Computed values

According to r²SCAN, Ag3Co3Sn2 in R3m, No. 160 (spin-restricted) (remark: doubtful: it includes the strain energy of another functional's geometry) has an energy relative to the ferromagnetic start of 397.7 meV per Co atom.